Computed values

* Ga3InP3Sb (P3m1), at 2 GPa: SOGGA lowest zone-center optical phonon frequency (negative if imaginary) 37.07 cm^-1
* Cu3PtRh2 (Amm2): PET-MAD-S 1.6 (machine-learned potential) lowest zone-center optical phonon frequency (negative if imaginary) 110.4 cm^-1
* C15 Co2Ti: EAM (force field) lowest zone-center optical phonon frequency (negative if imaginary) 64.55 cm^-1
* HgO6Ta2 (Imm2): MACE-MPA-0 (machine-learned potential) lowest zone-center optical phonon frequency (negative if imaginary) 33.91 cm^-1
* BiLuO8PY (I-4m2): r2SCAN lowest zone-center optical phonon frequency (negative if imaginary) 37.99 cm^-1, ε∞ (isotropic average) 3.943, n_avg (long-wavelength limit, mean over directions) 1.986
* SiC (P-6m2), -1% uniaxial strain along [11-20]: rev-vdW-DF2 lowest zone-center optical phonon frequency (negative if imaginary) 62.77 cm^-1, Tr(κL)/3 at room temperature 59.56 W m-1 K-1, 300 K lattice thermal conductivity (LTC) transverse to the c axis 87.38 W m-1 K-1, c-axis κ_lat at room temperature 3.917 W m-1 K-1, orientation-averaged phonon thermal conductivity at room temperature for isotopically pure material 60.59 W m-1 K-1 [measured: SiC (4H, P63mc): thermal conductivity = 4.9 W/(cm K) (very high purity, lightly n-type); unstrained SiC (4H, P63mc): thermal conductivity = 345 W/(m K) (single crystal, along c, 300 K, semi-insulating); unstrained SiC (hexagonal α, P63mc): thermal conductivity = 490 W/(m K) (single crystal, in the basal plane, 298 K)]
* CMoN5Ti5 (P3m1): PBEsol lowest zone-center optical phonon frequency (negative if imaginary) 110.1 cm^-1
* CsCdBi (P4/nmm): r2SCAN lowest zone-center optical phonon frequency (negative if imaginary) 15.83 cm^-1
* Al3Zn (P-6m2): HISS lowest zone-center optical phonon frequency (negative if imaginary) 44.73 cm^-1
* Br2Li (P-1): PBEsol lowest zone-center optical phonon frequency (negative if imaginary) 35.56 cm^-1, ε∞ (isotropic average) 4.289, n_avg (long-wavelength limit, mean over directions) 2.071
* AgIn3Sb2Te2 (P-4m2): vdW-DF-C09 lowest zone-center optical phonon frequency (negative if imaginary) 28.54 cm^-1
* Al3In3NP5 (P3m1), +0.5% uniaxial strain along [1-100]: r2SCAN lowest zone-center optical phonon frequency (negative if imaginary) 39.64 cm^-1
* STeW (R3m), -1% biaxial strain in the (0001) plane: SevenNet-0+D3(BJ) (machine-learned potential) lowest zone-center optical phonon frequency (negative if imaginary) 26.56 cm^-1
* Au2In2PbSb (R3m): SevenNet-l3i5 (machine-learned potential) lowest zone-center optical phonon frequency (negative if imaginary) 21.88 cm^-1
* As2BeIn2P2Sn (C2), at 3 GPa: HISS+SOC lowest zone-center optical phonon frequency (negative if imaginary) 79.26 cm^-1
* N5Ta2W3 (Amm2): PET-OMat-S (machine-learned potential) lowest zone-center optical phonon frequency (negative if imaginary) 70.63 cm^-1